First-principles data

B2 Fe2 O5 [P$\bar{1}$, #2] / r2SCAN+rVV10 / unit cell volume: 177.7 Å³ / number of atoms in the cell: 18
Ac1 B1 Li2 S2 Se2 [Fmm2, #42] / r2SCAN+D3(BJ)-ATM / unit-cell volume (32 atoms): 642.5 Å³
Ca1 Rb2 S1 Se3 Zn2 [Cm, #8] / SevenNet-0 (machine-learned potential) / unit cell volume: 509.9 Å³ / number of formula units Z: 2 / volume per atom: 28.33 Å³
Hf2 Nb1 O8 Zr1 [C222, #21] / PBEsol / volume of the conventional unit cell: 328.2 Å³ / number of formula units Z: 2 / volume per atom: 13.68 Å³
α-CuN$_{3}$ / rVV10 / unit cell volume: 418.6 Å³ / number of atoms in the cell: 32
F4 Pb1 Sr1 [R$\bar{3}$m, #166] / PBEsol / volume of the unit cell (hexagonal axes, Z = 3): 297.4 Å³ / volume per atom: 16.52 Å³
Al4 K2 Sn1 Te8 [C2, #5] / r2SCAN / unit cell volume: 995.7 Å³ / number of formula units Z: 2
Au2 Ba1 Ca1 Mg1 [I$\bar{4}$m2, #119] / r2SCAN / cell volume V: 280.5 Å³ / number of atoms in the cell: 10 / volume per atom: 28.05 Å³
Al1 Ga3 In2 N12 Sc4 Y2 [C2, #5] / MACE-MPA-0 (machine-learned potential) / unit cell volume (48 atoms): 560.7 Å³
cubic spinel CdIn$_{2}$O$_{4}$ / r2SCAN+D4 / volume of the unit cell (Z = 8): 773.4 Å³ / volume per atom: 13.81 Å³
LiTiTe2 [P-3m1] / MACE-MPA-0 (machine-learned potential) / cell volume (Z = 1): 94.57 Å³
Ir4 Mn1 [I4/m, #87] / r2SCAN / cell volume V (10 atoms): 140.2 Å³